Simulation summary

Q: What does PBE give for HfReS2Te2 in Imm2, orthorhombic?
A: The unit cell volume is 601.5 Å³ and the number of atoms in the cell is 24.

Q: What does r²SCAN give for Li2MoO6Te in P2_1/c, monoclinic?
A: The volume of the unit cell is 488.8 Å³ and the number of atoms in the cell is 40.

Q: What does r²SCAN+U give for Ag2F5Mn in C2/c, monoclinic?
A: The volume of the unit cell is 443.8 Å³ and the number of atoms in the cell is 32.

Task: estimate the HSE06+D3 result for Cu2SiTe4Zn in I-42m, tetragonal.
Answer: unit cell volume 408.2 Å³ and number of atoms in the cell 16

Q: What does PBEsol give for wurtzite CdSe in P63mc?
A: The unit cell volume is 113.0 Å³ and the number of formula units Z is 2.

Task: estimate the WC result for ZrZn3 in Pm-3m.
Answer: unit-cell volume (4 atoms) 64.35 Å³ and volume per atom 16.09 Å³

Task: estimate the r²SCAN+rVV10 result for C34H32N2S2 in P-1, triclinic.
Answer: unit cell volume 659.4 Å³, number of formula units Z 1 and volume per atom 9.420 Å³

Q: What does SevenNet-l3i5 (machine-learned potential) give for Cu2Ni3Zn3 in Immm, orthorhombic?
A: The unit cell volume (16 atoms) is 192.3 Å³.

Q: What does PET-OMAD-S (machine-learned potential) give for C3Ta2Ti2 in C2/m, monoclinic?
A: The cell volume is 165.8 Å³, the number of formula units Z is 2 and the volume per atom is 11.84 Å³.

Q: What does HSE06 give for Al2CuPdSc2 in C2/m, monoclinic?
A: The cell volume V (12 atoms) is 201.8 Å³.

Task: estimate the r²SCAN result for SiS2 in Pna21.
Answer: conventional cell volume 265.9 Å³ and number of atoms in the cell 12

Task: estimate the LDA result for magnesium hafnate (MgHfO3) in R3c, rhombohedral.
Answer: cell volume (hexagonal axes) 330.0 Å³, number of formula units Z 6 and volume per atom 11.00 Å³

Task: estimate the r²SCAN result for Y2ScIn2 in Immm.
Answer: unit cell volume (10 atoms) 276.9 Å³ and volume per atom 27.69 Å³

Q: What does PBE give for YbCuBi in P63mc?
A: The unit cell volume is 142.7 Å³ and the number of formula units Z is 2.

Q: What does r²SCAN give for B2 BeCu?
A: The cell volume V (Z = 1) is 19.10 Å³.

Task: estimate the r²SCAN+D4 result for TiGe2F6 in C2/m.
Answer: cell volume V (18 atoms) 291.8 Å³ and volume per atom 16.21 Å³